Calculated properties

rhombohedral SrFe2O7B2 (R-3, #148) | DFT (r2SCAN) | ΔEf -2.35 eV atom⁻¹